Simulation summary

Within r2SCAN meta-GGA, α-ZrNCl (Pmmn) is found to have a unit cell volume of 123.7 Å³, a number of atoms in the cell of 6 and a volume per atom of 20.61 Å³.

Within DFT-LDA, Sr3Zn3Bi2AsH3 (R3) is found to have a unit cell volume (hexagonal axes, Z = 3) of 708.4 Å³.

Pd₆FeCoAg₄ (I4/mmm) was studied in r2SCAN meta-GGA (remark: not the ground state), where its unit-cell volume (24 atoms) equals 364.8 Å³.

zinc-blende SnC was studied in AFQMC, where its unit cell volume (Z = 4) equals 127.1 Å³ and its volume per atom equals 15.89 Å³.

Within r2SCAN meta-GGA, Fe2NiAs (I4/mmm) is found to have a conventional cell volume of 97.33 Å³ and a number of formula units Z of 2.

LaPt₄Cd (Cmmm) was studied in r2SCAN meta-GGA, where its conventional cell volume equals 234.0 Å³ and its number of formula units Z equals 2.

Within PET-OMat-S (machine-learned potential), PbGeSn2S3Se (Pm) is found to have a unit cell volume (Z = 1) of 209.0 Å³.

Cu4Ni (I4/m) was studied in HSE06 hybrid DFT, where its unit cell volume equals 115.9 Å³ and its number of formula units Z equals 2.

Within r²SCAN+rVV10, MAX-phase Zr₂InN is found to have a cell volume V (8 atoms) of 138.6 Å³.

Li₁₃Si₄ (Pbam) was studied in r2SCAN meta-GGA, where its unit cell volume equals 530.4 Å³ and its number of atoms in the cell equals 34.

Li₂UTe₃ (C2/m) was studied in GGA-PBEsol, where its cell volume (Z = 4) equals 637.8 Å³.

Within r2SCAN meta-GGA, LiScGeO4 (Pnma) is found to have a volume of the conventional unit cell of 316.7 Å³ and a number of atoms in the cell of 28.

Li3LaSbAs (P2/m) was studied in r2SCAN meta-GGA, where its cell volume (Z = 2) equals 254.9 Å³ and its volume per atom equals 21.24 Å³.

Ni10O11 (C2/m) was studied in r²SCAN+U, where its unit cell volume equals 420.0 Å³ and its number of atoms in the cell equals 42.

Ag2ZnSiO4 (Pc) was studied in r2SCAN meta-GGA, where its unit-cell volume (16 atoms) equals 208.2 Å³ and its volume per atom equals 13.01 Å³.

PbSnSe₂ (Pmmn) was studied in GGA-PBEsol, where its cell volume equals 218.0 Å³ and its number of atoms in the cell equals 8.